Computed values

Compound & Symmetry & Theory & Remark & Result \\
\hline
cubic sodium silver hafnium telluride NaAg$_{3}$HfTe$_{4}$ & No. 215 & DFT-r2SCAN & - & unit cell volume 293.3 Å³; number of formula units Z 1 \\
CsRbPb2I6 & Pmn21 & rMS-RPBEl & - & cell volume V (20 atoms) 1041 Å³ \\
AuIn3P2Te2 & P-4m2 & PBEsol+D3(BJ) & - & cell volume 223.9 Å³; number of formula units Z 1 \\
rhombohedral LiAsO$_{3}$ & No. 161 & r²SCAN+U & - & unit-cell volume (hexagonal axes, Z = 6) 255.3 Å³ \\
orthorhombic strontium calcium zirconium oxide SrCaZr$_{2}$O$_{6}$ & No. 65 & DFT-PBE & - & unit-cell volume 276.8 Å³; number of formula units Z 2 \\
monoclinic scandium zinc tin silicide Sc$_{6}$Zn$_{6}$SnSi$_{2}$ & No. 12 & SevenNet-l3i5 (machine-learned potential) & - & unit cell volume 528.4 Å³; number of formula units Z 2 \\
Mg2ZnCd3SeSTe4 & Cm & MACE-MPA-0 (machine-learned potential) & - & conventional cell volume (Z = 2) 764.1 Å³ \\
tetragonal Co$_{3}$Zn$_{5}$ intermetallic & No. 123 & DFT-r2SCAN & - & unit-cell volume 100.2 Å³; number of atoms in the cell 8 \\
tetragonal silver indium vanadium oxide Ag$_{2}$InVO$_{5}$ & No. 99 & DFT-PBE & - & unit cell volume (Z = 1) 125.0 Å³; volume per atom 13.89 Å³ \\
orthorhombic MgZrPd$_{2}$ intermetallic & No. 63 & SevenNet-l3i5 (machine-learned potential) & - & unit cell volume (16 atoms) 292.1 Å³ \\
TiTa3Nb2C6 & P3m1 & revTPSS & - & cell volume V (12 atoms) 131.9 Å³ \\
monoclinic barium yttrium neptunium oxide Ba$_{4}$YNp$_{3}$O$_{12}$ & No. 12 & r²SCAN+U & - & volume of the conventional unit cell (Z = 2) 675.2 Å³; volume per atom 16.88 Å³ \\
K2Pd2PtTe4 & C2/m & DFT-HSE06 & - & unit cell volume 568.3 Å³; number of atoms in the cell 18 \\
triclinic strontium zirconium titanium oxide Sr$_{4}$Zr$_{3}$TiO$_{12}$ & No. 2 & r²SCAN+rVV10 & - & volume of the unit cell 265.8 Å³; number of formula units Z 1; volume per atom 13.29 Å³ \\
K3PbCe3S8 & R-3m & r²SCAN+rVV10 & - & unit-cell volume (hexagonal axes) 1287 Å³; number of atoms in the cell 45 \\
cubic lanthanum indium silicide La$_{2}$InSi & No. 225 & DFT (LDA) & - & volume of the unit cell 426.2 Å³; number of atoms in the cell 16 \\
monoclinic gallium aluminum phosphide Ga$_{3}$Al$_{2}$P$_{5}$ & No. 5 & PET-OMat-S (machine-learned potential) & - & volume of the unit cell 417.5 Å³; number of formula units Z 2; volume per atom 20.88 Å³ \\
L12 AlFe3 & Pm-3m & DFT-PBE & - & volume of the conventional unit cell (4 atoms) 49.03 Å³ \\
Cd2Br3I & P-6m2 & DFT (LDA) & - & conventional cell volume (6 atoms) 204.9 Å³ \\
rhombohedral Ti$_{4}$VCN$_{4}$ & No. 160 & DFT-PBE & - & unit cell volume (hexagonal axes, Z = 3) 285.8 Å³ \\
hexagonal zinc molybdenum nitride ZnMoN$_{2}$ & No. 186 & r²SCANh & - & cell volume V (Z = 2) 83.28 Å³ \\
triclinic Ag$_{7}$Au intermetallic & No. 2 & DFT-PBEsol & - & cell volume V 133.5 Å³; number of formula units Z 1 \\
monoclinic copper cadmium gallium telluride CuCd$_{2}$GaTe$_{4}$ & No. 8 & WC & - & unit cell volume 498.2 Å³; number of atoms in the cell 16 \\
monoclinic Sb$_{2}$O$_{5}$ & No. 15 & PET-OMATPES (a learned potential that was trained on r²SCAN), at its own relaxed structure and not DFT's & - & volume of the conventional unit cell 321.7 Å³; number of atoms in the cell 28 \\
orthorhombic scandium chromium germanide ScCrGe$_{2}$ & No. 55 & DFT-r2SCAN & - & cell volume (Z = 12) 802.1 Å³ \\
rhombohedral Nb$_{2}$Fe$_{3}$Co intermetallic & No. 166 & DFT-r2SCAN & doubtful & unit-cell volume (hexagonal axes, 18 atoms) 245.4 Å³; volume per atom 13.63 Å³ \\
trigonal InSbTe$_{3}$ & No. 156 & r²SCAN+D3(BJ) & - & cell volume (5 atoms) 161.4 Å³ \\
Nb & Im-3m & RPBE & - & cell volume (2 atoms) 36.65 Å³; volume per atom 18.33 Å³ \\
monoclinic aluminum niobium carbide Al$_{2}$Nb$_{2}$C$_{3}$ & No. 12 & PET-MAD-S 1.6 (machine-learned potential) & - & unit cell volume 164.8 Å³; number of formula units Z 2 \\
hexagonal WO$_{3}$ & No. 191 & DFT-PBEsol & - & cell volume V 181.0 Å³; number of formula units Z 3 \\
MnNbO4 & I-4m2 & MACE-MPA-0 (machine-learned potential) & doubtful: it relaxed to a cell whose proportions differ from the given one's by over 8% & cell volume V (12 atoms) 155.8 Å³ \\
Mo5Mn6Si8 & Pnma & DFT-r2SCAN & - & volume of the unit cell 988.8 Å³; number of atoms in the cell 76 \\